Compound, Space group, Case, Method, Remark, Result
triclinic MgCoO(PO4), P-1, -, HSE06, -, calculated band gap 2.98 eV
hexagonal Mg4MnB10, P6/mmm, -, r²SCAN, -, shear modulus 128 GPa; Young's modulus 304 GPa; Poisson ratio 0.18; density 3.12 g/cm³; hydrostatic bulk modulus 156 GPa; universal anisotropy index 1.1
trigonal BaZn2V2O8, P-3, -, r²SCAN, -, elastic constant (C11) 104 GPa; elastic constant (C12) 61.2 GPa; elastic constant (C13) 57.5 GPa; elastic constant (C33) 92.6 GPa; elastic constant (C44) 21.0 GPa; elastic constant (C14) 6.2 GPa
PbZrF6, -, "(110) slab, thickness ~9 Å, Cl replacing the outermost F atoms", r²SCAN, -, ionization potential 8.04 eV
thortveitite-type Sc2Ge2O7, -, "Sn_Sc, 1/6 substitution", r²SCAN+rVV10, -, net spin moment of the cell 1 μB; largest spin moment on one atom 0.233 μB
Heusler TiCo2Al, Fm-3m, +2% uniaxial strain along [110], r²SCAN, -, lowest optical phonon at the zone centre (negative if imaginary) 223.8 cm⁻¹
NaLi3(NH2)4, I-4, -, r²SCAN, -, energy above hull 0.0 meV/atom; cohesive energy 3.26 eV/atom; density 1.25 g/cm³
monoclinic Zn2Si2SbAs3, C2, V_Si, r²SCAN with HSE06 band edges, further charges may be stable, zero phonon line (hole capture at charge -2) 0.83 eV; relaxation energy (hole capture at charge -2) 0.17 eV; mean phonon energy (hole capture at charge -2) 18 meV; lower bound on the Huang Rhys factor (hole capture at charge -2) 9.6; classical barrier to nonradiative capture (hole capture at charge -2) 0.65 eV; emission peak if radiative (hole capture at charge -2) 0.66 eV
Ca2Ag5Zn4, Fmmm, -, r²SCAN, -, mean Bader basin volume (Ca) 15.5 Å³; mean Bader basin volume (Ag) 23.5 Å³; mean Bader basin volume (Zn) 18.4 Å³
hexagonal TiAl5, P6322, -, r²SCAN, -, calculated band gap 0.00 eV
orthorhombic NaLiTi3O7, Fmmm, -, r²SCAN shifted to the HSE06 gap, -, refractive index at long wavelengths 2.12; electronic permittivity 4.49; refractive index at 589 nm 2.19; birefringence at long wavelengths 0.030; birefringence at 589 nm 0.035; Abbe number 23
monoclinic FeZr2S4, Cm, -, r²SCAN, -, mean on site force constant (Fe) 151 N/m; mean on site force constant (Zr) 165 N/m; mean on site force constant (S) 149 N/m
tetragonal Sr8SnBi5, I-4, recoil-free γ-ray resonance absorption by tin-119, r²SCAN+rVV10, -, isomer shift against CaSnO3 or SnO2 (Sn) 2.37 mm/s; quadrupole splitting (Sn) -0.05 mm/s
orthorhombic HfGe2, Cmcm, dilute limit of Ru doping, r²SCAN, it replaces Ge, heat of solution at saturation 1.29 eV; change of volume -2.8 Å³ per solute atom
tetragonal SrMgIrZn2, P4/mmm, -, r²SCAN, -, absorption of a small sphere in water (400 to 700 nm) 16 μm²/μm³; absorption of a small sphere in water (700 to 1350 nm) 17 μm²/μm³
delafossite AgInO2, R-3m, hole carriers, r²SCAN + spin-orbit coupling, "The undoped crystal's own electrons and holes change the coefficient by 10 μV/K or more up to 10¹⁸ per cm³ at 600 K and up to 10¹⁹ at 900 K, and the second set's often at heavier doping and lower temperature too. Those values, of which some even have their sign reversed, hang on the gap, and on giving electrons and holes the same relaxation time. r2SCAN usually makes a gap too narrow. HSE06 gives these bands a gap of 1.61 eV", Seebeck coefficient at 900 K (doping 1e+18 per cm³) -126 μV/K; Seebeck coefficient at 900 K (doping 1e+19 per cm³) 423 μV/K; Seebeck coefficient at 900 K (doping 1e+20 per cm³) 428 μV/K; Seebeck coefficient at 900 K (doping 1e+21 per cm³) 231 μV/K
rhombohedral LaRhAl4Si2, R-3m, -, r²SCAN, -, bulk modulus 93 GPa
HfZrON2, I4mm, -, r²SCAN, -, elastic constant (C11) 201 GPa; elastic constant (C12) 139 GPa; elastic constant (C13) 129 GPa; elastic constant (C33) 277 GPa; elastic constant (C44) 20.2 GPa; elastic constant (C66) 133 GPa
monoclinic C4H6Cl4Cu4N4, P21/c, -, r²SCAN+rVV10, -, "electrons per atom (filled shells, Cu 3d) 9.7; band centre from the valence band top (filled shells, Cu 3d) -1.23 eV; electrons per atom (filled shells, C 2p) 2.6; band centre from the valence band top (filled shells, C 2p) -6.39 eV; electrons per atom (filled shells, N 2p) 3.2; band centre from the valence band top (filled shells, N 2p) -6.20 eV"
monoclinic Hf2Ta4Al3C3, C2/c, -, r²SCAN, -, states at the Fermi level per eV per atom of its element (Hf 5d) 0.39; states at the Fermi level per eV per atom of its element (Ta 5d) 0.51; states at the Fermi level per eV per atom of its element (Al 3p) 0.12; states at the Fermi level per eV per atom of its element (C 2p) 0.066
orthorhombic Sc5As4S, Immm, -, r²SCAN, -, elastic constant (C44) 52.8 GPa; elastic constant (C55) 86.7 GPa; elastic constant (C66) 53.5 GPa
rhombohedral Na3Tl3MgI8, R-3m, -, r²SCAN+rVV10, -, calculated least direct gap 3.45 eV; calculated band gap with spin-orbit coupling 2.61 eV
trigonal NbTa5C6, P-3m1, -, PBEsol, -, density of states within about 0.4 eV of the Fermi level 0.322 states/eV per atom; shear modulus (Hill average) 230.6 GPa; Young's modulus (Hill average) 564.3 GPa; elastic constant C11 629.1 GPa; elastic constant C12 174.5 GPa; elastic constant C13 218.9 GPa
monoclinic MgHg3RhNi, C2/m, -, PET-OMat-S (machine-learned potential), -, volume 20.7 Å³/atom